Calculated properties

formula & space group & theory & total magnetic moment per formula unit [μB] \\
\hline
FeC$_{4}$PH$_{12}$Br$_{4}$ & F$\bar{4}$3m, cubic & r2SCAN+rVV10 & 0.00 \\